DFT results

Crystal, Space group, Case, Method, Remark, Defect formation energy at mid-gap [eV]
tetragonal lithium metaborate, No. 122, "Be_{B} defect, in the growth that favours it most", r2SCAN with HSE06 band edges, -, -1.05
rutile HfO2, P42/mnm, "interstitial H, in the growth that favours it most", r2SCAN with HSE06 band edges, -, 1.00
orthorhombic AgMgVO₄, No. 62, "Va_{O} defect, site 4c at 0.38 0.25 0.71, in equilibrium with the phases into which the crystal would decompose", r2SCAN with HSE06 band edges, further charges may be stable, 3.52
Ru3Al2Si3, P-1, "Ru on Al's site, site 2i at 0.05 0.64 0.27, in the growth that favours it most", r2SCAN with HSE06 band edges, -, 2.31
ceria (CeO₂), -, "Oᵢ defect, in the growth that favours it most", r2SCAN with HSE06 band edges, further charges may be stable, 2.87
C20H10BF2N3S4, P-1, "S vacancy, site 2i at 0.32 0.04 0.89, in equilibrium with the phases into which the crystal would decompose", r2SCAN+rVV10 with HSE06 band edges, further charges may be stable, 3.50
Pb2B2O5, P1, "N on O's site, site 1a at 0.3 0.27 0.84, in the growth that favours it most", r2SCAN with HSE06 band edges, -, 2.64
barite (barium sulfate), -, "N_{O} defect, site 4c at 0.41 0.25 0.89, in the growth that favours it most", r2SCAN with HSE06 band edges, -, 2.40
orthorhombic BaAgScS₃, No. 62, "v_{Sc} defect, in the growth that favours it most", r2SCAN with HSE06 band edges, -, 0.56
PbSnTe2, R3m, "N on Te's site, site 3a at 0 0 0.77, in the growth that favours it most", r2SCAN+rVV10 with HSE06 band edges, -, 2.41
rhombohedral NaErS₂, No. 166, "Hᵢ defect, in the growth that favours it most", r2SCAN with HSE06 band edges, -, 1.76
tetragonal In₂AsP, No. 122, "Ni_{In} defect, in the growth that favours it most", r2SCAN+rVV10 with HSE06 band edges, -, 1.99
monoclinic AgSnO(PO₄), No. 15, "Hᵢ defect, in equilibrium with the phases into which the crystal would decompose", r2SCAN with HSE06 band edges, further charges may be stable, 1.08
monoclinic Rb₂YScTe₄, No. 10, "Sc_{Y} defect, in the growth that favours it most", r2SCAN+rVV10 with HSE06 band edges, -, -0.04
tetragonal AgMg₂InTe₄, No. 121, "Fe_{Mg} defect, in the growth that favours it most", r2SCAN+rVV10 with HSE06 band edges, -, 0.42
Ga3AlN4, Cm, "Si on Ga's site, site 2a at 0 0 0, in the growth that favours it most", r2SCAN with HSE06 band edges, further charges may be stable, -0.49